{"formula": "spinel MgCo₂O₄", "xc": "r²SCAN+U", "shear modulus [GPa]": 86, "Young's modulus [GPa]": 228}
{"formula": "δ-CsPbI3", "sg": "Pnma", "xc": "r²SCAN+rVV10", "isochoric specific heat at 298 K [J/(g K)]": 0.172}